Calculated properties

Calculations on MgHfAuB₃ (P-3m1, no. 164) with DFT-r2SCAN yield a magnetic moment of 0.00 μB per formula unit. Calculations on RbNi₂F₆ (C2/c, no. 15) with PBE+U yield a magnetic moment of 0.00 μB/formula unit. Calculations on Li3Mo(PO4)2 (C2/m) with r²SCAN+U yield a net magnetic moment of 0.00 μB/formula unit. With rMS-RPBEl, we obtain for MnRh₂Al₃ (P4/mmm, no. 123) a total spin moment per formula unit of 2.35 μB. With DFT-HSE06, we obtain for CdCo₂F₆ (P-31m, no. 162) (remark: other calculations of this phase find no net moment) a magnetic moment of 6.00 μB/formula unit. With DFT-r2SCAN, we obtain for Sc₂PdGa₈ (P4/mmm, no. 123) a magnetic moment per formula unit of 0.00 μB. With DFT-PBEsol, we obtain for Fe₂NiB₃ (Cmcm, no. 63) (remark: another spin order may be lower) a net moment of 1.31 μB per formula unit. With DFT-r2SCAN, we obtain for Ag2CdSiS4 (I-4) a net moment of 0.00 μB per formula unit. Calculations on CaAu3Ge2 (Imma) with DFT-r2SCAN yield a magnetic moment of 0.00 μB per formula unit. Calculations on La₃In (I4/mmm, no. 139) with DFT-r2SCAN yield a net magnetic moment of 0.70 μB/formula unit. With DFT (LDA), we obtain for IrCo (P63/mmc) (remark: not the ground state) a total spin moment of 1.46 μB per formula unit. Calculations on V3Mn3Si2 (R32) with DFT-r2SCAN yield a total spin moment per formula unit of 2.6 μB.